SnNi2Sb (space group P-6m2), +1.5% (11-20) biaxial strain by PBEsol+DMFT -> largest lasting moment of a d shell in the paramagnet 0.066 μB, largest instantaneous moment of a d shell 0.964 μB, mass enhancement of the quasiparticles 1.244
Rh3Cu5 (space group I-4m2) by PBEsol+DMFT -> largest lasting moment of a d shell in the paramagnet 0.195 μB, largest instantaneous moment of a d shell 1.231 μB, mass enhancement of the quasiparticles 1.192
AlB2-type titanium diboride (space group P6/mmm) by PBEsol+DMFT -> largest lasting moment of a d shell in the paramagnet 0.000 μB, largest instantaneous moment of a d shell 1.552 μB, mass enhancement of the quasiparticles 1.083
In2FeMn (space group P4/mmm) by PBEsol+DMFT -> largest lasting moment of a d shell in the paramagnet 3.214 μB, largest instantaneous moment of a d shell 3.423 μB
AuMg2CrN (space group P4/mmm) by PBEsol+DMFT (remark: not the ground state) -> largest lasting moment of a d shell in the paramagnet 3.537 μB, largest instantaneous moment of a d shell 3.736 μB
Sr8RuIrO12 (space group R-3) by PBEsol+DMFT -> largest lasting moment of a d shell in the paramagnet 2.511 μB, largest instantaneous moment of a d shell 2.794 μB
delafossite CoPdO2 (space group R-3m), -1.2% (0001) biaxial strain by PBEsol+DMFT -> largest lasting moment of a d shell in the paramagnet 0.075 μB, largest instantaneous moment of a d shell 1.028 μB, mass enhancement of the quasiparticles 1.227
AlCoIrMn (space group F-43m) by PBEsol+DMFT -> largest lasting moment of a d shell in the paramagnet 3.495 μB, largest instantaneous moment of a d shell 3.674 μB
ZnFeLa2O6 (space group R-3), external pressure of 5 GPa by PBEsol+DMFT -> largest lasting moment of a d shell in the paramagnet 2.017 μB, largest instantaneous moment of a d shell 2.323 μB
Mn3Y3S8 (space group R-3m), Ni dopant on a Mn site (4-fold site), 1 in every 6 substituted by PBEsol+DMFT (remark: not the ground state) -> largest lasting moment of a d shell in the paramagnet 4.445 μB, largest instantaneous moment of a d shell 4.499 μB
BiNi2PTe2 (space group Pm) by PBEsol+DMFT -> largest lasting moment of a d shell in the paramagnet 0.041 μB, largest instantaneous moment of a d shell 0.998 μB, mass enhancement of the quasiparticles 1.088
TiGeO4 (space group I4_1/a), at the lattice parameters of HfGeO4 by PBEsol+DMFT -> largest lasting moment of a d shell in the paramagnet 0.000 μB, largest instantaneous moment of a d shell 1.145 μB
VMo3N4 (space group P-6m2), neutral H interstitial, 32-atom cell by PBEsol+DMFT -> largest lasting moment of a d shell in the paramagnet 0.085 μB, largest instantaneous moment of a d shell 1.665 μB
CrInF6 (space group R-3) by PBEsol+DMFT -> largest lasting moment of a d shell in the paramagnet 2.938 μB, largest instantaneous moment of a d shell 3.018 μB
MnScC2 (space group P4/nmm) by PBEsol+DMFT -> largest lasting moment of a d shell in the paramagnet 0.894 μB, largest instantaneous moment of a d shell 2.094 μB, mass enhancement of the quasiparticles 2.041
ZnRuSr2O6 (space group C2/m) by PBEsol+DMFT -> largest lasting moment of a d shell in the paramagnet 1.408 μB, largest instantaneous moment of a d shell 2.093 μB